Simulation summary

## C13H11N3O2 [P-1, No. 2]
r2SCAN+rVV10 results
first-neighbor distance r(H–N): 1.01 Å
first-neighbor distance r(C–H): 1.08 Å
first-neighbor distance r(C–N): 1.16 Å
first-neighbor distance r(C–O): 1.22 Å
minimum C–C interatomic distance: 1.37 Å

## FePdV2 [P4/mmm, No. 123]
DFT-r2SCAN results
first-neighbor distance r(V–Fe): 2.47 Å
minimum Pd–Pd interatomic distance: 2.71 Å